DFT results

Calculations on GaTaO₄ (#12) (evaluated at temperature T = 300 K) with DFT-r2SCAN yield a cubic forces at classical thermal displacements percent of harmonic of 13, a four phonon percent of heat carrying phonons scattering of 6 and a tunnelling percent of conductivity of 5.

With r2SCAN+rVV10, we obtain for Ga₂AlAsTe₃ (#8) (evaluated at temperature T = 300 K) a cubic forces at classical thermal displacements percent of harmonic of 18, a four phonon percent of heat carrying phonons scattering of 12 and a tunnelling percent of conductivity of 0.00.

With r2SCAN+rVV10, we obtain for BiInSeS₂ (#11) (evaluated at temperature T = 300 K) a cubic forces at classical thermal displacements percent of harmonic of 20, a four phonon percent of heat carrying phonons scattering of 10 and a tunnelling percent of conductivity of 15.

With DFT-r2SCAN, we obtain for Y2CuB4O10 (P21/c) (at 600 K) a cubic forces at classical thermal displacements percent of harmonic of 16, a four phonon percent of heat carrying phonons scattering of 8 and a tunnelling percent of conductivity of 23.

Calculations on AgGa(SeO₄)₂ (#12) (evaluated at temperature T = 300 K) with DFT-r2SCAN yield a cubic forces at classical thermal displacements percent of harmonic of 16.

Calculations on MnCrAsO₆ (#102) (evaluated at temperature T = 600 K) with r2SCAN+U yield a cubic forces at classical thermal displacements percent of harmonic of 17, a four phonon percent of heat carrying phonons scattering of 5 and a tunnelling percent of conductivity of 5.

Calculations on BiMgIO6 (P312) (at 600 K) with DFT-r2SCAN yield a cubic forces at classical thermal displacements percent of harmonic of 19, a four phonon percent of heat carrying phonons scattering of 13 and a tunnelling percent of conductivity of 16.

Calculations on Ca2BeSi2O7 (P-421m) (at 300 K) with DFT-r2SCAN yield a cubic forces at classical thermal displacements percent of harmonic of 14, a four phonon percent of heat carrying phonons scattering of 19 and a tunnelling percent of conductivity of 19.

With DFT-r2SCAN, we obtain for NaBe4SbO7 (P63mc) (at 300 K) a cubic forces at classical thermal displacements percent of harmonic of 12, a four phonon percent of heat carrying phonons scattering of 18 and a tunnelling percent of conductivity of 2.

Calculations on CsTbCdTe₃ (#63) (evaluated at temperature T = 300 K) with r2SCAN+rVV10 yield a cubic forces at classical thermal displacements percent of harmonic of 22, a four phonon percent of heat carrying phonons scattering of 13 and a tunnelling percent of conductivity of 7.

Calculations on TaTe4 (P4/ncc) (at 300 K) with r2SCAN+rVV10 yield a cubic forces at classical thermal displacements percent of harmonic of 16, a four phonon percent of heat carrying phonons scattering of 3 and a tunnelling percent of conductivity of 6.

Calculations on Na₂PtC₂ (#164) (evaluated at temperature T = 600 K) with DFT-r2SCAN yield a cubic forces at classical thermal displacements percent of harmonic of 24, a four phonon percent of heat carrying phonons scattering of 30 and a tunnelling percent of conductivity of 7.